Computed values

Calculations on NiMn2WO6 (R3) with r²SCAN+U (remark: with a gain too small to trust) yield a twist of the spin spiral of 146 ° per nm, a period of the spin spiral of 25 Å and an angle from collinear of the spiral's nearest spins that turn of 20 °.